First-principles data

Formula & Symmetry & Case & Theory & Remark & Result \\
\hline
Fe3RhPt6 intermetallic & P21/m & - & r2SCAN meta-GGA & - & J_s 1.09 T; Fermi-level spin polarization -39 % \\
copper zirconium fluoride (Cu2ZrF8) & I222 & - & r2SCAN meta-GGA & without LO-TO splitting & ω_max(Γ) 586 cm^-1 \\
Tl2PbCu(NO2)6 & Fmmm & - & r2SCAN meta-GGA & - & root-mean-square displacement of Tl along one axis at 0 K 0.053 Å; root-mean-square displacement of Pb along one axis at 0 K 0.037 Å; root-mean-square displacement of Cu along one axis at 0 K 0.048 Å; root-mean-square displacement of N along one axis at 0 K 0.066 Å; root-mean-square displacement of O along one axis at 0 K 0.079 Å \\
Bi2InNbO7 & Imma & - & r2SCAN meta-GGA & - & E_above_hull 58 meV per atom; cohesive energy of the solid 4.94 eV/atom; density 8.09 g cm⁻³; formation enthalpy with spin-orbit coupling -1.820 eV/atom \\
rubidium lithium zinc selenide (RbLiZnSe2) & I-4m2 & - & r2SCAN meta-GGA & - & orientation-averaged phonon thermal conductivity at 300 K 2.266 W/m-K; κ_L perpendicular to c at 300 K 2.882 W/m-K; κ_L,c(300 K) 1.033 W/m-K; isotopically pure lattice thermal conductivity κ_pure at 300 K, averaged over x, y and z 2.332 W/m-K \\
Au3AsS3 & R3c & - & r2SCAN meta-GGA & - & E_above_hull 25 meV per atom; cohesive energy of the solid 3.26 eV/atom; density 8.14 g cm⁻³; formation enthalpy with spin-orbit coupling -0.100 eV/atom \\
C4H3KN2O2S & P2/c & - & r2SCAN+rVV10 & - & first-neighbor distance r(N–H) 1.03 Å; first-neighbor distance r(C–H) 1.08 Å; first-neighbor distance r(C–O) 1.26 Å; first-neighbor distance r(C–N) 1.35 Å; first-neighbor distance r(C–S) 1.68 Å; first-neighbor distance r(K–O) 2.72 Å \\
strontium scandium tantalum oxide (Sr2ScTaO6) & P21/c & vanadium replacing Sc & r2SCAN with HSE06 band edges & - & unpaired electron number in the q = +2 state 0.00; unpaired electron number in the q = +1 state 1; unpaired electron number in the q = 0 state 2; unpaired electron number in the q = -1 state 3 \\
Fm-3m LaH2(110) on Pnma CaSc2O4(001) & - & - & r2SCAN+rVV10 & this method failed a lab check: work of separation & ideal work of separation (W_sep) 0.99 J m-2 \\
CrB-type YSi & Cmcm & - & r2SCAN meta-GGA & - & net spin moment 0.00 μB/atom \\
K2CeSbSe4 & P2/m & - & r2SCAN+rVV10 & - & DOS-weighted average of E − E_VBM over occupied Sb 5s states -8.92 eV; 5p orbital population per Sb atom (occupied states) 2.3; 4p orbital population per Se atom (occupied states) 4.8; DOS-weighted average of E − E_VBM over occupied Se 4p states -2.83 eV \\
SiS2 & C2 & - & r2SCAN+rVV10 & - & conduction-band density-of-states effective mass 2.8 m_e; conduction band effective density of states N_c at 300 K 1.2e+20 per cm³; energy difference between the first and second conduction bands 0.16 eV; effective mass of holes 1.7 m_e; valence band DOS mass 1.8 m_e; N_v at 300 K 6.2e+19 per cm³ \\
Ca6Se3TeS2 & C2/m & - & r2SCAN meta-GGA & - & atomic volume 26.2 Å³/atom \\
potassium strontium fluoride (K2SrF4) & I-42d & - & r2SCAN meta-GGA & - & modulus of rigidity (G) 24 GPa; modulus of elasticity 62 GPa \\
Ti2Mn2Co2AlGe & P-4m2 & - & GGA-PBEsol & - & net spin moment 0.10 μB/atom \\
C26H20Eu2N4O18 & P-1 & - & r2SCAN+rVV10 & - & on-site magnetic moment m_Eu 6.00 μ_B \\